When Ag₂MgGeTe₄ (I4̄2m) is calculated with r2SCAN+rVV10 and r2SCAN, the position of the strongest infrared absorption band is 228 cm^-1, the infrared intensity IIR of the strongest IR-active phonon is 410 km/mol, the sum of infrared (IR) band intensities is 1154 km/mol and the highest polar LO phonon frequency is 260 cm^-1.